Calculated properties

Compound  Symmetry  System  Functional  Remark  Result
Ru7Nb  P-6m2, No. 187  -  r2SCAN  -  atomic volume 14.0 Å³ per atom
Au2O(SeO3)2  Pba2  electrons  HSE06 with spin–orbit coupling  -  maximum S²σ/τ at 300 K 4.4 ×10¹⁰ W/(m K² s); maximum S²σ/τ at 600 K 13 ×10¹⁰ W/(m K² s); maximum S²σ/τ at 900 K 20 ×10¹⁰ W/(m K² s)
amorphous SiO2-Ta2O5 (33.3 mol% Ta2O5, balance SiO2)  -  -  r²SCAN+rVV10  a learned potential made the glass  harmonic vibrational heat capacity per unit mass at 100 K 0.155 J g⁻¹ K⁻¹; harmonic vibrational heat capacity per unit mass at 150 K 0.232 J g⁻¹ K⁻¹; harmonic vibrational heat capacity per unit mass at 200 K 0.294 J g⁻¹ K⁻¹; harmonic vibrational heat capacity per unit mass at 250 K 0.344 J g⁻¹ K⁻¹; harmonic vibrational heat capacity per unit mass at 300 K 0.384 J g⁻¹ K⁻¹; harmonic vibrational heat capacity per unit mass at 400 K 0.442 J g⁻¹ K⁻¹
KH3F4  R-3c, No. 167  -  r²SCAN shifted to the HSE06 gap  -  refractive index for 589 nm light polarised normal to the c axis 1.35; real part of the refractive index for E ∥ c at 589 nm 1.30
Sc3RhGa12  P4/mmm  -  r2SCAN  -  worst-axis ρ_0λ 23.4 ×10⁻¹⁶ Ω m²
K3EuSi3O10H2  Pnma, No. 62  -  r2SCAN  -  bulk modulus K 50 GPa
C8H7ClO2S  P21/c, No. 14  -  r²SCAN+rVV10  -  formation energy relative to the convex hull 198 meV/atom; cohesive energy per atom 4.90 eV/atom; density 1.68 g/cm³
In2Au9Cu  P4/mmm, No. 123  -  r2SCAN  metallic, and in good metals electrons carry most of the heat  Pugh ratio (K/G) 10.2; v_l 3.07 km/s; transverse speed of sound 0.91 km/s; v_m 1.03 km/s; θ_Debye 118 K; minimum lattice thermal conductivity κ_min 0.40 W/(m·K)
BiAsSe3  R3m  -  r²SCAN+rVV10 shifted to the HSE06 gap  -  calculated offset of the absorption onset above the band gap 0.17 eV; threshold energy for direct absorption of 10 per micrometer 1.57 eV; direct absorption coefficient at 589 nm 39 per μm; ideal solar cell efficiency for a 0.5 μm thick absorber with direct absorption only 23.1 %
ZrGaCuS3  Cmcm, No. 63  -  r²SCAN shifted to the HSE06 gap  -  refractive index at 589 nm for light polarized along a 3.75; RI at 589 nm (along b) 3.34; real part of the refractive index for E ∥ c at 589 nm 3.84
ZrInTlSe3  P21/m, No. 11  -  r²SCAN+rVV10  -  atomic volume 27.4 Å³ per atom
GaSiO3  P-31m, No. 162  +1.5% shear strain between [0001] and [11-20]  r2SCAN  -  lowest optical-branch frequency at the BZ center (negative for an imaginary mode) 189.5 cm⁻¹; ε_∞ (isotropic average) 3.304; orientationally averaged refractive index in the long-wavelength limit 1.818
ScNi2(100) [Fd-3m] on top of TaN(100) [Fm-3m]  -  -  r²SCAN+rVV10  -  separation work 3.10 J/m^2; shortest interatomic distance across the interface 1.85 Å; contact potential across the interface 0.70 eV
Al2CS  I-42d  C on S's site  r²SCAN with HSE06 band edges  further charges may be stable  ε(1-/2-) − E_v 1.61 eV; E_c − ε(1-/2-) 0.92 eV
FeSc4Br4F  P42/nnm  -  r²SCAN+U  -  density 4.01 g/cm³
Pt7La3Si4  C2/m, No. 12  -  r2SCAN  -  reflectance (λ = 450 nm) 50 %; reflectance (λ = 550 nm) 49 %; reflectance (λ = 633 nm) 46 %; reflectance (λ = 650 nm) 45 %